Simulation summary

## Ba$_{2}$LiAg$_{3}$InGe$_{3}$ (P$\bar{4}$m2, No. 115)
PET-OMat-S (machine-learned potential) results
cell volume: 245.9 Å³
number of atoms in the cell: 10

## Ti$_{2}$CdC MAX phase
DFT (PBEsol) results
volume of the conventional unit cell: 116.3 Å³
number of atoms in the cell: 8

## AlGe (P2$_{1}$/c, No. 14)
r2SCAN meta-GGA results
unit-cell volume: 168.2 Å³
number of formula units Z: 4

## RuOI$_{2}$ (Immm, No. 71)
r2SCAN+rVV10 results
volume of the conventional unit cell (Z = 2): 195.5 Å³

## AgTlSSe (I2$_{1}$2$_{1}$2$_{1}$, No. 24)
BLYP results
conventional cell volume (16 atoms): 497.9 Å³

## tetragonal BaTiO3 (P4mm)
PET-OMAD-S (machine-learned potential) results
cell volume: 63.70 Å³
number of formula units Z: 1

## ZrTi2N (C2/m)
DFT (PBEsol) results
unit-cell volume: 117.7 Å³
number of formula units Z: 2

## Pr$_{3}$Zn$_{11}$ (Immm, No. 71)
DFT (PBE) results
volume of the unit cell: 569.8 Å³
number of atoms in the cell: 28
volume per atom: 20.35 Å³